First-principles data

BaYAgSe3 [Cmcm], N on Se's site, site 4c at 0 0.08 0.25 / r2SCAN+rVV10 with HSE06 band edges / (0/-) level relative to the valence band maximum: 0.03 eV / (0/-) level's depth below the conduction band minimum: 2.04 eV
MgAlH5 [C2221] / r2SCAN / modulus of the aluminum nuclear quadrupole coupling e²Qq/h: 8.92 MHz / frequency of the uppermost Al NQR line: 2.67 MHz
C₇H₈N₂O₄S [P-1] / r2SCAN+rVV10 / band gap pressure coefficient: -115 meV/GPa / calculated band-gap deformation potential dE_g/d ln V: 1.58 eV / calculated volume deformation potential of the minimum direct band gap: 1.47 eV / bulk modulus: 13.8 GPa
Al₂BiSbO₈ [Cmmm] / LDA / lowest optical phonon frequency at Γ (imaginary shown as negative): 99.39 cm^-1
ZnP₂S₆ [C2/c], Dy_Zn defect / r2SCAN with HSE06 band edges / no-phonon line energy for hole trapping by the defect in charge state 0: 1.59 eV / lattice reorganization energy λ (h⁺ capture, initial q = 0): 0.67 eV / avg. phonon energy (h⁺ capture at q = 0): 28 meV / lower limit of the Huang-Rhys parameter for hole capture at q = 0: 24.1 / classical activation barrier to radiationless hole capture at a centre of charge 0: 0.32 eV / free-to-bound emission peak (radiative hole capture, initial q = 0): 0.93 eV
Fe₆GaGe [P-6m2] / r2SCAN / unscreened free-electron (Drude) plasma energy: 4.53 eV / smallest eigenvalue of the unscreened plasma frequency tensor: 4.04 eV / lowest plasmon energy ħω_pl: 18.31 eV / negative of the ratio of the real to the imaginary part of the permittivity at 633 nm: 0.03 / solar absorptivity of the opaque material: 39 % / luminous transmittance T_lum for a 10 nm thin film: 21 %
CdZnTe₂ [P3m1] / r2SCAN+rVV10 and r2SCAN / vibrational frequency with the highest IR intensity: 160 cm^-1 / absolute infrared intensity of the most intense band: 247 km/mol / ΣI_IR: 506 km/mol / highest infrared-active longitudinal optical mode frequency: 196 cm^-1
Sn₂GeF₆ [P-1] / r2SCAN / Fröhlich α (electrons): 5.46 / conduction-band polaron binding energy: 221 meV / valence-band Fröhlich constant: 6.91 / average longitudinal optical (LO) phonon energy: 37 meV
CaNiIn₃(212) slab [Pnma], no spin / r2SCAN / work function φ: 3.8 eV
Sr₅CaAl₂O₈F₂ [Fmm2], Cr_Al defect / DD-RSH-CAM / (3+/2+) level relative to the valence band maximum: 0.21 eV / (3+/2+) level's depth below the conduction band minimum: 7.60 eV / (2+/+) level relative to the valence band maximum: 1.36 eV / (2+/+) level's depth below the conduction band minimum: 6.45 eV / (+/0) level relative to the valence band maximum: 3.53 eV / (+/0) level's depth below the conduction band minimum: 4.28 eV
YScNb2Ge2 [P4mm] / r2SCAN / number of electrons in occupied 4s states per Ge atom: 1.3 / normalized first moment of the occupied Ge 4s projected density of states about EF: -8.85 eV / number of electrons in occupied 4p states per Ge atom: 3.2 / normalized first moment of the occupied Ge 4p projected density of states about EF: -2.66 eV
BaMnGe [P4/nmm], at 3 GPa / PBEsol (remark: without LO-TO splitting) / top zone-centre optical mode: 271 cm^-1
V₆SiC₃ [P2₁/m] / r2SCAN / magnetization M: 0.0 μB per atom
Na2TlGaPo4 [I-4] / HSE06+D3 (remark: without spin-orbit coupling) / calculated electronic band gap: 0.7 eV
LaAu₃Sn [Cmcm] / r2SCAN / Vzz(La): -4.37 ×10²¹ V/m² / EFG asymmetry parameter η at the La site: 0.53 / modulus of the lanthanum nuclear quadrupole coupling e²Qq/h: 21.7 MHz / frequency of the uppermost La NQR line: 4.52 MHz / Vzz(Sn): -13.5 ×10²¹ V/m² / EFG asymmetry parameter η at the Sn site: 0.42
W₃Rh₅ [Amm2] / optB88-vdW (remark: doubtful: it includes the strain energy of another functional's geometry) / formation energy: -0.2 eV atom⁻¹
C₁₄H₁₀F₄I₂N₆ [P2₁/c] / r2SCAN+rVV10 / E above hull: 331 meV atom⁻¹ / cohesive energy: 4.83 eV atom⁻¹ / density: 2.34 g/cm³ / SOC-corrected formation energy: -0.199 eV atom⁻¹
MnFeZn₄ [P4/mmm], +0.8% uniaxial strain along [100] / HSE06 / volume per atom: 15 Å³ per atom
InAl₂As₂Sb [Cm], on the lattice of InAl2P2Sb / r2SCAN / mean distance to the closest neighbouring atom: 2.462 Å / average nearest-neighbor distance at the 4-coordinate As site: 2.481 Å
Ca4Bi2O [I4/mmm], electrons / HSE06 + spin-orbit coupling / highest power factor normalised by the relaxation time at room temperature: 5.5 ×10¹⁰ W/(m K² s) / highest power factor normalised by the relaxation time at 600 K: 19 ×10¹⁰ W/(m K² s) / highest power factor normalised by the relaxation time at 900 K: 35 ×10¹⁰ W/(m K² s)
AgAsO₂ [C2] / r2SCAN / volume per atom: 17 Å³ per atom
antiperovskite Sc₃InN [Pm-3m], -3.6% uniaxial strain along [110], other dimensions held / HISS / lowest optical phonon frequency at Γ (imaginary shown as negative): 161.7 cm^-1
Eu₃Zn₂Ga [P4/mmm] / PET-OMat-S (machine-learned potential) / volume per atom: 26 Å³ per atom
TiAl₁₄ [P4₂/mnm] / r2SCAN / Ti 3d partial density of states at the Fermi level per eV per Ti atom: 0.90 / Al 3p partial density of states at the Fermi level per eV per Al atom: 0.25